First-principles data

We ran vdW-DF on AuBa$_{2}$As (No. 225) and found that its cell volume (16 atoms) is 544.7 Å³ and its volume per atom is 34.04 Å³.
We ran r²SCAN0 on ZrGeTe$_{4}$ (No. 36) and found that its cell volume V (Z = 4) is 749.5 Å³.
When Be$_{2}$GePbP$_{4}$ (No. 82) is calculated with MACE-MPA-0 (machine-learned potential), the unit-cell volume is 310.5 Å³ and the number of atoms in the cell is 16.
When hexagonal diamond Si (P63/mmc) is calculated with DFT-PBEsol, the cell volume V (4 atoms) is 80.07 Å³.
We ran DFT-PBEsol on AlGaSrS$_{4}$ (No. 125) and found that its conventional cell volume is 320.6 Å³ and its number of atoms in the cell is 14.
When In$_{2}$PSb (No. 160) is calculated with MACE-MPA-0 (machine-learned potential), the unit cell volume (hexagonal axes) is 374.4 Å³, the number of formula units Z is 3 and the volume per atom is 31.20 Å³.
When Sb$_{4}$S$_{3}$Te$_{3}$ (No. 71) is calculated with DFT-PBEsol, the cell volume is 541.8 Å³, the number of formula units Z is 2 and the volume per atom is 27.09 Å³.
We ran DFT-PBEsol on Li$_{6}$AsBi (No. 187) and found that its volume of the unit cell (8 atoms) is 145.1 Å³.